Calculations on Hf2Fe3Ir (P63/mmc) with DFT (r2SCAN) yield an average energy of a set of vacancies of 2.74 eV. With DFT (r2SCAN), we obtain for Re3CoSi4 (R3) an average energy of a set of vacancies of 1.25 eV. With DFT (r2SCAN), we obtain for Ca₂CuSi₃ (Fmmm, orthorhombic) an average energy of a set of vacancies of 2.11 eV.